Within r2SCAN, orthorhombic La3SnSb2 in Immm is found to have a volume of the unit cell of 424.8 Å³ and a number of formula units Z of 2.
Within LDA, orthorhombic BaLaIr2Ge6 in Amm2 is found to have a unit cell volume (20 atoms) of 393.7 Å³ and a volume per atom of 19.69 Å³.
Within r2SCAN, orthorhombic Sc3CO2 in Immm is found to have a cell volume V of 138.7 Å³ and a number of atoms in the cell of 12.
trigonal FeCo2Si6 in P-3m1 was studied in r2SCAN, where its unit cell volume (Z = 1) equals 113.5 Å³.